Simulation summary

1. GaAl4P5 (R3m), temperature: 300, grain: 20: r²SCAN+rVV10 κ$_{ph}$ ∥ c (300 K, BTE, r2SCAN) 30.54 W/(m·K)
2. Al4Si3N8 (R3m), temperature: 300, grain: 20: r²SCAN κ$_{ph}$ ∥ c (300 K, BTE, r2SCAN) 88.10 W/(m·K)
3. cubic neodymium pyrogermanate (Nd$_{2}$Ge$_{2}$O$_{7}$) (No. 227), temperature: 300: r²SCAN κ$_{ph}$ ∥ c (300 K, BTE, r2SCAN) 5.85 W/(m·K)
4. Zn3InNS3 (R3m), temperature: 300, grain: 20: r²SCAN+rVV10 κ$_{ph}$ ∥ c (300 K, BTE, r2SCAN) 21.00 W/(m·K)
5. monoclinic ZnBeSi$_{2}$N$_{4}$ (No. 7), temperature: 300, grain: 50: r²SCAN κ$_{ph}$ ∥ c (300 K, BTE, r2SCAN) 40.44 W/(m·K), r2SCAN lattice thermal conductivity for 50 nm grains normalized to the bulk value at 300 K 25.7 %
6. zinc-blende CdSe (F-43m), temperature: 300: r²SCAN+rVV10 κ$_{ph}$ ∥ c (300 K, BTE, r2SCAN) 7.08 W/(m·K); vs experiment: CdSe (hexagonal, P63mc): thermal conductivity 6.9 W/(m K) (single crystal, along c, undoped)